Calculated properties

vdW-DF2 run on KLuRuH6 [F-43m, No. 216] finished: cell volume V = 399.6 Å³, number of atoms in the cell = 36
PET-MAD-S 1.6+D3(BJ) (machine-learned potential) run on Ca2SeF2 [I4/mmm, No. 139] finished: unit cell volume = 173.7 Å³, number of atoms in the cell = 10